compound, space group, case, functional, result
Ba1 Br8 Rb6, Fm-3m, -, r2SCAN+rVV10, convex hull distance ΔE_hull 37 meV/atom; cohesive energy per atom 3.33 eV atom⁻¹; volumetric mass density 3.32 g/cm^3
Al2 Mn2 V3, R-3m, -, r²SCAN, density of states at the Fermi energy 0.22 per eV per atom
Bi8 Pd1 Sr4, Pmm2, -, r2SCAN+rVV10, formation enthalpy -0.7 eV atom⁻¹
Y2Si3O3N4, P-421m, holes, HSE06+SOC, highest power factor normalised by the relaxation time at 300 K 5.7 ×10¹⁰ W/(m K² s); highest power factor normalised by the relaxation time at 600 K 14 ×10¹⁰ W/(m K² s); highest power factor normalised by the relaxation time at 900 K 20 ×10¹⁰ W/(m K² s)